Simulation summary

Crystal & Space group & Theory & Result \\
\hline
GePbC2 & P3m1 & rev-vdW-DF2 & unit cell volume (16 atoms) 247.2 Å³ \\
Ti3ZrO8 & P-42m & DFT (PBEsol) & unit cell volume 120.3 Å³; number of atoms in the cell 12 \\